IrNi5 [Cmmm, No. 65], -2.25% (010) biaxial strain / PBEsol / volume per atom: 11 A^3/atom